{"formula": "2H-moly disulfide", "sg": "P6_3/mmc", "case": "Ta(Mo)–P(S) complex", "xc": "DFT (r2SCAN)", "minimum computed energy of the pair at 3.98 Å relative to the pair at its shortest separation (total charge -2) [eV]": -0.37, "minimum computed energy of the pair at 4.61 Å relative to the pair at its shortest separation (total charge -2) [eV]": -0.63, "minimum computed energy of the pair at 5.08 Å relative to the pair at its shortest separation (total charge -2) [eV]": -0.38}
{"formula": "rutile (titanium(IV) oxide)", "case": "V(O)–F(O) complex", "xc": "DFT (r2SCAN)", "remark": "sensitive to the host's soft mode; F_O–v_O(+3) may not be converged", "minimum computed energy of the pair at 3.9 Å relative to the pair at its shortest separation (total charge +3) [eV]": 0.79, "minimum computed energy of the pair at 3.96 Å relative to the pair at its shortest separation (total charge +3) [eV]": 0.98, "minimum computed energy of the pair at 4.45 Å relative to the pair at its shortest separation (total charge +3) [eV]": 0.02}
{"formula": "diamond cubic elemental silicon", "case": "S(Si)–In(Si) complex", "xc": "DFT (r2SCAN)", "minimum computed energy of the pair at 3.85 Å relative to the pair at its shortest separation (total charge +1) [eV]": 1.09, "minimum computed energy of the pair at 4.52 Å relative to the pair at its shortest separation (total charge +1) [eV]": 1.23, "minimum computed energy of the pair at 5.45 Å relative to the pair at its shortest separation (total charge +1) [eV]": 1.30}
{"formula": "wurtzite GaN", "sg": "P63mc", "case": "Al on Ga's site next to C on N's site", "xc": "DFT (r2SCAN)", "minimum computed energy of the pair at 3.23 Å relative to the pair at its shortest separation (total charge -1) [eV]": -0.25, "minimum computed energy of the pair at 3.73 Å relative to the pair at its shortest separation (total charge -1) [eV]": -0.27, "minimum computed energy of the pair at 3.74 Å relative to the pair at its shortest separation (total charge -1) [eV]": -0.27, "minimum computed energy of the pair at 4.54 Å relative to the pair at its shortest separation (total charge -1) [eV]": -0.29}
{"formula": "zinc-blende gallium monoarsenide", "sg": "F-43m", "case": "Te(As)–N(As) complex", "xc": "DFT (r2SCAN)", "minimum computed energy of the pair at 5.67 Å relative to the pair at its shortest separation (total charge +1) [eV]": 0.02}
{"formula": "rutile tin(IV) oxide", "sg": "P4_2/mnm", "case": "Sb(Sn)–Al(Sn) complex", "xc": "DFT (r2SCAN)", "minimum computed energy of the pair at 4.76 Å relative to the pair at its shortest separation (total charge 0) [eV]": 0.13}
{"formula": "α-aluminum(III) oxide", "case": "Zn(Al)–Ga(Al) complex", "xc": "DFT (r2SCAN)", "minimum computed energy of the pair at 3.85 Å relative to the pair at its shortest separation (total charge -1) [eV]": -0.02}
{"formula": "InGaZnO4", "sg": "P2/m", "case": "Li on Zn's site next to Li on Zn's site, an ordered alloy", "xc": "DFT (r2SCAN)", "minimum computed energy of the pair at 4.61 Å relative to the pair at its shortest separation (total charge -2) [eV]": -0.10, "minimum computed energy of the pair at 4.68 Å relative to the pair at its shortest separation (total charge -2) [eV]": -0.08}